Calculated properties

crystal, space group, case, method, remark, result
BaMgSi2, Pnma, -, r²SCAN, -, mean Bader basin volume V_Bader of Ba 27.3 Å^3; mean Bader basin volume V_Bader of Mg 7.9 Å^3; mean Bader basin volume V_Bader of Si 31.7 Å^3
Li2Pb3Br8, C2/m, -, r²SCAN+rVV10 shifted to the HSE06 gap, -, photon energy hν at the 1 per micron onset of direct absorption 4.05 eV; calculated onset–gap separation (E_onset − E_gap) 0.31 eV; photon energy hν at the 10 per micron onset of direct absorption 4.50 eV; α_direct at λ = 589 nm 0.00 per μm; ideal solar conversion efficiency of a 0.5 micron thick PV cell without phonon-assisted absorption 0.0 %
Cu3VO4, I-42m, -, r²SCAN, no self-trapped carrier was found, electron self-trapping energy 0.00 eV
PbCdSTe, P3m1, -, vdW-DF3-opt2, -, V/N 33.8 Å³ per atom
Na8TiAs4, Fd-3m, evaluated at temperature T = 300 K, r²SCAN, -, phonon frequency at which cumulative κ_lat reaches 50% of the total 38 cm-1; phonon frequency at which cumulative κ_lat reaches 90% of the total 113 cm-1
Ca3YZr2As6, C2/m, -, r²SCAN, -, L* (CIELAB colour) 70; colour parameter a* -3; yellowness (b*) 17; chroma (C*ab) 17
Mg5SeS4, I4/mmm, -, "HSE06 with spin-orbit coupling, on the junction's k-mesh", -, calculated energy gap Eg of the crystal forming the junction (spin-orbit interaction included) 3.44 eV
Mn3Cr2Sn(PO4)6, P1, -, r²SCAN+U, -, elastic modulus c45 0.8 GPa; elastic modulus c46 14.9 GPa; elastic modulus c56 5.4 GPa
film of Ge2Sb2Te5 (0001) (P-3m1) on SrN2O6 (111) (Pa-3), -, -, r²SCAN+rVV10, -, W_sep 0.17 J m⁻²; shortest film–substrate distance 3.30 Å; potential step due to the interface dipole -0.42 eV
"WSe2 (0001) (P63/mmc)/SrMg2Sb2 (10-11) (P-3m1) interface, fit 2", -, -, r²SCAN+rVV10 with HSE06 band edges, -, VBO (WSe2 relative to SrMg2Sb2) -1.14 eV; CBO (WSe2 relative to SrMg2Sb2) -1.02 eV
CaHfP, P4/nmm, -, OFR2, -, E_form -0.91 eV atom⁻¹
LiTlScBr5, C2/c, -, r²SCAN+rVV10, -, E_form -1.62 eV atom⁻¹